DFT results

According to PBE, Co2Cu (P4/mmm) has a conventional cell volume of 41.18 Å³ and a number of formula units Z of 1.
At the SevenNet-l3i5 (machine-learned potential) level, VWN₂ (P4/mmm, tetragonal) shows a cell volume of 38.59 Å³, a number of atoms in the cell of 4 and a volume per atom of 9.648 Å³.
At the PBEsol level, Au2ZnGeS4 (I-4) shows a unit cell volume of 330.5 Å³, a number of atoms in the cell of 16 and a volume per atom of 20.66 Å³.
According to r²SCAN, CaAm2(BO3)2 (C2/m) has a unit cell volume (Z = 2) of 276.5 Å³ and a volume per atom of 12.57 Å³.
According to r²SCAN, Sr₂La₂Sc₂GeSiO₁₂ (R3, rhombohedral) has a unit cell volume (hexagonal axes) of 708.0 Å³ and a number of formula units Z of 3.
According to PBEsol, PbHf₂SiO₈ (Imm2, orthorhombic) has a unit cell volume of 277.9 Å³ and a number of formula units Z of 2.
According to r²SCAN, CrSi₃ (Fmmm, orthorhombic) has a volume of the unit cell of 415.0 Å³ and a number of formula units Z of 8.
At the r²SCAN+rVV10 level, C17H18BrO2P (P-1) shows a unit cell volume of 753.5 Å³ and a number of formula units Z of 2.
At the PW91 level, rock-salt HfN (Fm-3m, cubic) shows a cell volume (8 atoms) of 94.35 Å³ and a volume per atom of 11.79 Å³.
At the PET-OMat-S (machine-learned potential) level, LiYPdSi (F-43m, cubic) shows a volume of the unit cell of 269.2 Å³ and a number of formula units Z of 4.
According to rVV10, C₈H₅ClN₄ (P-1, triclinic) (remark: doubtful: the cell isn't fully relaxed) has a unit cell volume (36 atoms) of 395.1 Å³.
At the r²SCAN level, Ba₂Zn₂As₂O (P-6m2, hexagonal) shows a unit cell volume (7 atoms) of 162.8 Å³.